We ran r²SCAN on cubic PaNi₄Pt [F-43m] and found that its magnetic moment is 0.86 μB/formula unit.
When tetragonal KClF₂ [P4/mmm] is calculated with r²SCAN, the net magnetic moment is 0.00 μB per formula unit.
When tetragonal ScPt₅Pb₂ [I4/mmm] is calculated with r²SCAN, the total spin moment is 0.00 μB/formula unit.
We ran HSE12s on orthorhombic VRuIr₂O₈ [Immm] (remark: doubtful; another spin order may be lower) and found that its magnetic moment per formula unit is 1.00 μB.
We ran r2SCAN+rVV10 on orthorhombic RhZrTe₄ [Pmn2₁] and found that its net magnetic moment is 0.00 μB per formula unit.
When tetragonal Ti₄Co₂Al₃Ga₃ [I4/mmm] is calculated with BLYP (remark: another spin order may be lower), the total spin moment is 0.79 μB per formula unit.
We ran r²SCAN on TmMnGe [P-62m] (remark: 4f moments left out) and found that its magnetic moment is 0.00 μB/formula unit.
We ran r²SCAN on tetragonal Ni₆PdSi [P4/mmm] and found that its magnetic moment per formula unit is 2.97 μB.
When orthorhombic Na₂GdCl₅ [Pnma] is calculated with r²SCAN (remark: the magnetic order is undecided), the total spin moment is 7.00 μB per formula unit.
We ran r2SCAN0 on Ca3Ga4O9 [Cmm2] and found that its magnetic moment per formula unit is 0.00 μB.
When cubic Y₆Ga₂N [Fm-3m] is calculated with PBEsol, the magnetic moment is 0.00 μB/formula unit.
When BaDy2NiO5 [Immm] is calculated with HSE06 (remark: 4f moments left out), the magnetic moment is 0.00 μB per formula unit.